1. La5YSb6 (C2/m), neutral Sb interstitial, 36-atom cell: DFT (PBEsol) density of states within about 0.4 eV of the Fermi energy 0.263 states/eV per atom
2. Al (P-3m1), no spin: r2SCAN meta-GGA density ρ 2.37 g/cm3, atomization energy per atom 3.49 eV per atom, total DOS at the Fermi energy 0.343 per eV per atom [experimental value: Al (Fm-3m): cohesive energy 3.34 eV per atom (0 K); Al (fcc, Fm-3m): density 2690 kg/m³]
3. non-crystalline (SiO2)0.72(SrO)0.28: HSE06 hybrid DFT (remark: a learned potential made the glass) calculated bandgap energy with band tails included 5.370 eV
4. MnCo3 (P4/mmm): DFT (PBEsol) formation energy from the elements 0.08 eV per atom